Calculated properties

When Zr₃Al in Pm3̄n, No. 223 is calculated with r²SCAN, the magnetisation is 0.052 T and the spin polarisation at Fermi level is 36 %.
We ran r²SCAN on Sc₆In₂O in Fm3̄m, No. 225 and found that its magnetisation is 0.24 T and its spin polarisation at Fermi level is 74 %.
We ran r2SCAN+U on TlPbNpCl₆ in P3̄1c, No. 163 and found that its magnetisation is 0.15 T.
When Cs2NaVF6 in C2/m is calculated with r2SCAN+U, the magnetisation is 0.14 T.
We ran r2SCAN+rVV10 on RbNpAu₂Sb₂ in P3̄m1, No. 164 and found that its magnetisation is 0.27 T and its spin polarisation at Fermi level is 63 %.
When Mg₂CrV₃S₈ in R3̄m, No. 166 is calculated with r²SCAN, the magnetisation is 0.39 T.
When ZrTi4Mn5 in P4/mmm is calculated with r²SCAN, the magnetisation is 0.56 T and the spin polarisation at Fermi level is -59 %.
We ran r²SCAN on NiPt₈Ga₂ in C2/m, No. 12 and found that its magnetisation is 0.090 T and its spin polarisation at Fermi level is -3 %.